hybrid DFT (HSE06) run on amorphous Al42.86N14.29O42.86, O self-interstitial (O_{i}), site average (remark: this method failed its lab check in oxides; a learned potential made the glass; only 1 of 6 sites gave a value) finished: effective correlation energy U (charge 0) = 1.30 eV
hybrid DFT (HSE06) run on amorphous O60Y40, Hf replacing Y (HfY), site average (remark: this method failed its lab check; a learned potential made the glass; only 3 of 6 sites gave a value) finished: effective correlation energy U (charge 0) = 0.02 eV
hybrid DFT (HSE06) run on amorphous Hf33.33O66.67, C at an interstitial site (C_{i}), site average (remark: this method failed its lab check; a learned potential made the glass) finished: effective correlation energy U (charge +3) = -1.75 eV, effective correlation energy U (charge +2) = 1.78 eV, effective correlation energy U (charge +1) = -0.07 eV, effective correlation energy U (charge 0) = 0.00 eV, effective correlation energy U (charge -1) = -0.25 eV, effective correlation energy U (charge -2) = 1.06 eV
hybrid DFT (HSE06) run on amorphous Ge33.33O66.67, Rh replacing Ge (RhGe), site average (remark: this method failed its lab check; a learned potential made the glass) finished: effective correlation energy U (charge 0) = 1.70 eV, effective correlation energy U (charge -1) = 1.66 eV